Simulation summary

[Stillinger-Weber (force field)] Cd4ZnS4Se in R3m: cell volume (hexagonal axes) = 732.5 Å³, number of formula units Z = 3
[LDA] Ta2Te in P-3m1: cell volume = 173.6 Å³, number of atoms in the cell = 9
[r2SCAN] CsYCdBr6 in P312: unit cell volume = 369.8 Å³, number of formula units Z = 1, volume per atom = 41.09 Å³
[r2SCAN+rVV10] Ru3Ir in P63/mmc: cell volume V = 108.4 Å³, number of formula units Z = 2
[PET-OMat-S (machine-learned potential)] Ni2Cu13 in P-1: volume of the conventional unit cell = 174.2 Å³, number of formula units Z = 1
[r2SCAN+D3(BJ)] Xe in P63/mmc: volume of the unit cell = 122.4 Å³, number of atoms in the cell = 2
[r2SCAN] Cs4Li4Cu2Ga2Se5S3 in C2: volume of the conventional unit cell = 2009 Å³, number of formula units Z = 4
[r2SCAN] Tl2Ag2SeS in Ima2: unit-cell volume = 1196 Å³, number of atoms in the cell = 48, volume per atom = 24.91 Å³